DFT results

Within HSE06, the point defect Va_Ta in Sr3Ta6Si4O26 (P-62m) is found to have a (3+/2+) defect level below the bottom of the conduction band of 4.02 eV, a (0/5-) defect level above the top of the valence band of 2.31 eV and a (0/5-) defect level below the bottom of the conduction band of 2.40 eV.
Within r2SCAN, the (203) surface plane of YZr4O9 (P1) (outermost layer ZrO, subsurface O, from the bulk band edges) is found to have a surface IP of 2.60 eV.
VCrPt6 (P4/mmm) (+0.75% biaxial strain in the (001) plane) was studied in HSE06, where its cell volume per atom equals 15.0 Å³/atom.
GdAu3Al7 (R-3c) was studied in r2SCAN, where its C11 equals 185 GPa, its C12 equals 74.9 GPa, its C13 equals 62.9 GPa, its C33 equals 246 GPa, its C44 equals 83.2 GPa and its C14 equals -2.2 GPa.
SrAgTe2S4 (I-42m) was studied in r2SCAN, where its Ag-site Vzz equals 1.00 ×10²¹ V/m², its quadrupole asymmetry parameter for silver equals 0.00, its Sr-site Vzz equals -2.43 ×10²¹ V/m², its quadrupole asymmetry parameter for strontium equals 0.00, its magnitude of e²qQ/h at the Sr site equals 17.9 MHz and its Sr NQR frequency ν_NQR (highest line) equals 2.99 MHz.
Ba2OsP2 (I4/mmm) (at 4 GPa) was studied in AM05, where its calculated E_gap equals 0.00 eV.
BaLaGaS4 (P21/m) was studied in r²SCAN+rVV10, where its electron m* at 7° relative to [10−1] equals 0.55 mₑ, its me* along b equals 0.68 mₑ and its electron m* at 22° relative to [101] equals 0.94 mₑ.
Within PBEsol, ZrIr2Pt (P4/mmm) is found to have an elastic stiffness constant C13 of 206.4 GPa, an elastic stiffness constant C33 of 439.3 GPa, an elastic stiffness constant C44 of 204.3 GPa, a directionally averaged bare plasma frequency of 5.619 eV, a Drude ħω_p (ab-plane component) of 5.816 eV and an ωp ∥ c of 5.202 eV.
Within r²SCAN + SOC, holes in the valence band of Ag3SbS4 (Pmn21) (remark: The undoped crystal's own electrons and holes change the coefficient by 10 μV/K or more up to 10¹⁸ per cm³ at 600 K and up to 10¹⁹ at 900 K, and the second set's often at heavier doping and lower temperature too. Those values, of which some even have their sign reversed, hang on the gap, and on giving electrons and holes the same relaxation time. r2SCAN usually makes a gap too narrow. HSE06 gives these bands a gap of 1.20 eV) is found to have a S (900 K, doping 1e+18 cm⁻³) of -198 μV/K, a S (900 K, doping 1e+19 cm⁻³) of 276 μV/K, a S (900 K, doping 1e+20 cm⁻³) of 345 μV/K and a S (900 K, doping 1e+21 cm⁻³) of 172 μV/K.
ordered PbS0.4Se0.6 (R3m) was studied in TM, where its CBM effective mass equals 0.39 mₑ.
BiCuS2 (Pnma) was studied in r²SCAN + SOC (remark: The undoped crystal's own electrons and holes change the coefficient by 10 μV/K or more up to 10¹⁹ per cm³ at 600 K and up to 10²⁰ at 900 K, and the second set's often at heavier doping and lower temperature too. Those values, of which some even have their sign reversed, hang on the gap, and on giving electrons and holes the same relaxation time. r2SCAN usually makes a gap too narrow), where its intrinsic Seebeck coefficient at 300 K equals -579 μV/K, its intrinsic Seebeck coefficient at 600 K equals -288 μV/K and its intrinsic Seebeck coefficient at 900 K equals -179 μV/K.
Within HSE06, SrCaZnS3 (Cmcm) is found to have a calculated E_gap of 3.46 eV.